Simulation summary

Crystal; Space group; Method; Result
CaWON2; P1; r²SCAN; "unit cell volume 242.8 Å³; number of formula units Z 4"
GaInP2; P3m1; LDA; "unit cell volume 89.02 Å³; number of atoms in the cell 4"
TiHfN2; R-3m; LDA; "unit-cell volume (hexagonal axes) 122.0 Å³; number of atoms in the cell 12; volume per atom 10.17 Å³"
Cd4STe3; P3m1; r²SCAN; "unit cell volume (8 atoms) 261.4 Å³; volume per atom 32.68 Å³"
PbBi2S4; R-3m; r²SCAN+rVV10; "unit cell volume (hexagonal axes) 548.9 Å³; number of formula units Z 3"
TaReAl10; P312; LDA; volume of the unit cell (Z = 1) 178.7 Å³
wurtzite HgTe; P63mc; PBEsol; "unit-cell volume 138.1 Å³; number of atoms in the cell 4"
SrPdRuGe2; I-4m2; r²SCAN+rVV10; "volume of the conventional unit cell (10 atoms) 190.9 Å³; volume per atom 19.09 Å³"
ZrPt3; I4/mmm; LDA; "cell volume 125.5 Å³; number of formula units Z 2"
Bi7Ru16SbO48; P-31m; r²SCAN; "cell volume V 896.4 Å³; number of atoms in the cell 72"
Ca7NiIr2O12; R32; r²SCAN+U; "volume of the unit cell (hexagonal axes) 818.4 Å³; number of atoms in the cell 66; volume per atom 12.40 Å³"
Hf5Cd4Al; P4/mmm; PET-MAD-S 1.6 (machine-learned potential); "cell volume 201.1 Å³; number of atoms in the cell 10"
ZrNbCAs; P63mc; PET-MAD-S 1.6 (machine-learned potential); "unit-cell volume 122.4 Å³; number of formula units Z 2"
TaCu; P-6m2; SCAN; "cell volume 29.71 Å³; number of formula units Z 1"
EuCuSeF; P4/nmm; SevenNet-0 (machine-learned potential); "cell volume V (Z = 2) 144.7 Å³; volume per atom 18.09 Å³"
Sr3Pd2As3; Cmcm; r²SCAN; "volume of the conventional unit cell 789.1 Å³; number of atoms in the cell 32"